| Formula | Symmetry | Method | Remark | Magnetic moment per formula unit [μB] |
|---|---|---|---|---|
| Ti3N4 | P6_3/m | r2SCAN | - | 0.00 |
| VFe2B2 | P-4m2 | r2SCAN | the magnetic order is undecided | 0.00 |
| Y3C2 | P-3m1 | r²SCAN+D4 | - | 0.00 |
| cubic spinel ZnGa2O4 | - | r²SCAN+U+rVV10 | - | 0.00 |
| PtSiS | Pmn2_1 | r²SCAN+rVV10 | - | 0.00 |
| PuTl3 | Pm-3m | TM | - | 0.00 |
| CoCu2Al | Cmmm | vdW-DF-cx | another spin order may be lower | 1.36 |
| In24GeBi22Te | P4mm | r²SCAN+rVV10 | - | 0.00 |